DFT results

C14H14MnN10 (space group P-1) was studied in r²SCAN+rVV10, where its me* at 25° from [110] equals 5.8 m_0, its effective electron mass at 5° to the c direction equals 23 m_0 and its me* at 9° from [1−10] equals 44 m_0.
Ca2I2S (space group R-3m) was studied in r²SCAN+rVV10, where its ab-plane effective electron mass equals 0.56 m_0 and its c-axis electron effective mass equals 7.8 m_0.
Within r²SCAN, CaOSeZn (space group Cmc21) is found to have an electron effective mass along a of 0.23 m_0, an electron effective mass along the b axis of 0.25 m_0 and a c-axis electron effective mass of 0.32 m_0.
Rb2LiRhF6 (space group R-3m) was studied in r²SCAN, where its ab-plane effective electron mass equals 8.2 m_0.
BrCClN2Sr2 (space group Cm) was studied in r²SCAN, where its electron effective mass along the b axis equals 0.39 m_0, its me* at 2° from [101] equals 0.47 m_0 and its me* at 18° from [10−1] equals 0.60 m_0.
Am4Zr3TiO14 (space group R-3m) was studied in r²SCAN, where its ab-plane effective electron mass equals 11 m_0 and its c-axis electron effective mass equals 8.9 m_0.
olivine CoMgO4Si was studied in r²SCAN+U, where its electron effective mass along the b axis equals 3.2 m_0.
BeS2Zn (space group Pmc21) was studied in r²SCAN, where its electron effective mass along the b axis equals 0.28 m_0, its c-axis electron effective mass equals 0.50 m_0 and its electron effective mass along a equals 0.73 m_0.
BaMgRu2O8 (space group P-3) was studied in r²SCAN, where its ab-plane effective electron mass equals 9.1 m_0.
As2FeO8Sc (space group I-4m2) was studied in r²SCAN+U, where its ab-plane effective electron mass equals 25 m_0 and its c-axis electron effective mass equals 11 m_0.
Ac2As2N2U (space group C2/m) was studied in r²SCAN, where its me* (10° from a*) equals 0.93 m_0, its electron effective mass along the b axis equals 2.2 m_0 and its effective electron mass at 10° to the c direction equals 2.7 m_0.
Within r²SCAN+rVV10, C12H12N6O8 (space group P21/c) is found to have an electron effective mass along a of 1.7 m_0 and an electron effective mass along the b axis of 4.8 m_0.
BaGa2Mg2N4 (space group Cm) was studied in r²SCAN, where its electron effective mass along the b axis equals 0.24 m_0, its effective mass mn* for electrons 8° away from the a axis equals 0.26 m_0 and its effective mass of electrons at an angle of 8° to the normal of the ab plane equals 0.28 m_0.
Within r²SCAN+rVV10, AgCl4CsSr (space group P21/m) is found to have a me* (2° from a*) of 0.49 m_0 and a conduction-band effective mass normal to that direction of 0.46 m_0.
Within r²SCAN+U, AsCCoNa2O7 (space group P21/m) is found to have an electron effective mass along the b axis of 0.41 m_0, a me* at 21° from [101] of 16 m_0 and a me* at 9° from [10−1] of 22 m_0.
Within r²SCAN+U, FeO8RuSr4 (space group Cmmm) is found to have a c-axis electron effective mass of 0.81 m_0.
C14H20MnN2O10 (space group P-1) was studied in r²SCAN+rVV10, where its effective mass mn* for electrons 10° away from the a axis equals 1.5 m_0, its me* at 12° from [011] equals 5.6 m_0 and its me* at 12° from [01−1] equals 22 m_0.
BeSeO3·H2O (space group P212121) was studied in r²SCAN, where its c-axis electron effective mass equals 1.3 m_0, its electron effective mass along the b axis equals 3.0 m_0 and its electron effective mass along a equals 12 m_0.
Within r²SCAN+U, Ba3CrHf2O9 (space group C2/m) is found to have an electron effective mass along the b axis of 0.74 m_0 and a me* at 20° from [101] of 1.1 m_0.
Within r²SCAN+rVV10, Pr2(C2O4)3·6H2O (space group P21/c) is found to have an electron effective mass along the b axis of 2.4 m_0 and an effective electron mass at 4° to the c direction of 49 m_0.
Br8EuGa2 (space group C2/m) was studied in r²SCAN+rVV10, where its me* (10° from a*) equals 0.32 m_0, its effective electron mass at 10° to the c direction equals 0.54 m_0 and its electron effective mass along the b axis equals 0.58 m_0.
As4Ba2PaPm (space group P2/m) was studied in r²SCAN+rVV10, where its me* at 3° from [101] equals 0.27 m_0, its electron effective mass along the b axis equals 0.28 m_0 and its me* at 6° from [10−1] equals 0.95 m_0.
Within r²SCAN, BaK2Nb2O7 (space group I4/mmm) is found to have an ab-plane effective electron mass of 0.32 m_0.
Within r²SCAN, Pb2SiO4 (space group P-1) is found to have a me* at 8° from [1−10] of 0.52 m_0, a me* at 17° from [111] of 0.61 m_0 and an effective mass of electrons at an angle of 19° to the normal of the ab plane of 1.7 m_0.